At the r2SCAN+rVV10 level, Na2UNp2S6 in C2/m shows an effective density of states in the valence band at 300 K of 3.7e+19 cm⁻³, an E(VB) − E(VB−1) in the spin channel of the valence-band maximum of 0.31 eV and a depth of the opposite-spin valence-band top below the VBM of 2.20 eV.